When copper dissolved at low concentration in B2 CoGa [Pm-3m, No. 221] is calculated with r2SCAN (remark: it replaces Co; with a chemical potential of -0.14 eV for the replaced atom), the heat of solution from its element is 0.31 eV.
We ran r2SCAN on a dilute Cu solute in AlB2-type MgB2 [P6/mmm] (remark: it replaces Mg; with a chemical potential of -0.22 eV for the replaced atom) and found that its heat of solution from its element is 1.35 eV.
When silicon dissolved at low concentration in NbCoAs [Pnma, No. 62] is calculated with r2SCAN (remark: it replaces As; with a chemical potential of -1.25 eV for the replaced atom), the heat of solution from its element is -1.95 eV.
We ran r2SCAN on silver dissolved at low concentration in Ta2Si [I4/mcm, No. 140] (remark: it replaces Si; with a chemical potential of -1.64 eV for the replaced atom) and found that its heat of solution from its element is 1.69 eV.
We ran r2SCAN on copper dissolved at low concentration in fluorite-type PtSn2 (remark: it replaces Sn; with a chemical potential of -0.07 eV for the replaced atom) and found that its heat of solution from its element is 0.12 eV.
When copper dissolved at low concentration in TiFeP [Pnma, No. 62] is calculated with r2SCAN (remark: it replaces Fe; with a chemical potential of -0.33 eV for the replaced atom), the heat of solution from its element is 0.33 eV.
When dilute C-site O (O_C) in Ti2GaC MAX phase is calculated with r2SCAN (remark: with a chemical potential of -1.93 eV for the replaced atom), the heat of solution from its element is -5.57 eV.
We ran r2SCAN on a dilute Mo solute in Zr5Te4 [I4/m] (remark: it replaces Zr; with a chemical potential of -0.33 eV for the replaced atom) and found that its heat of solution from its element is 0.72 eV.